First-principles data

crystal, symmetry, system, theory, result
GdY3Ni4, Pm, -, r2SCAN meta-GGA, DOS at EF 0.70 per eV per atom
TiMo4, C2/m, +2% biaxial strain in the (010) plane, r2SCAN meta-GGA, DOS within ~0.2 eV of EF 0.604 states/eV per atom; energy relative to the unstrained structure 12.58 meV/atom; mean in-plane stress (negative in compression) 6.515 GPa